Formula  Space group  Case  Functional  Remark  Result
SrPt2O6  P-31m  -  r2SCAN meta-GGA  -  enthalpy of formation -1.15 eV atom⁻¹
TiSi(001)/SnSe(100) [Pnma] junction  -  -  r2SCAN+rVV10  this method failed a lab check: work of separation  work of separation (WoS) 0.884 J/m^2
TaMoO₄  Cmmm, no. 65  -  BEEF-vdW  doubtful: it includes the strain energy of another functional's geometry  enthalpy of formation -2.20 eV atom⁻¹
ordered AlTe₀.₅Se₀.₅  P-3m1, no. 164  -  vdW-DF-cx  -  cell volume per atom 28.0 Å³/atom
Sr₃Sc₄O₉  R3, no. 146  holes  r2SCAN with spin–orbit coupling  The holes are so heavy that they may hop rather than move in bands, which the calculation assumes  S at carrier concentration 1e+18 cm⁻³ and T = 900 K 891 μV K⁻¹; S at carrier concentration 1e+19 cm⁻³ and T = 900 K 692 μV K⁻¹; S at carrier concentration 1e+20 cm⁻³ and T = 900 K 494 μV K⁻¹; S at carrier concentration 1e+21 cm⁻³ and T = 900 K 297 μV K⁻¹
PbSn5Br12  C2/m  -  r2SCAN+rVV10  -  Br 4p electron count per atom (filled states) 5.3; band center ε_4p − E_VBM of occupied Br states -2.31 eV
CsRbBi3  Fmmm  -  DFT (PBEsol)  -  cell volume per atom 43.3 Å³/atom
CaZn2Te3  Cc  (101) surface  r2SCAN+rVV10  -  surface energy γ 0.38 J/m^2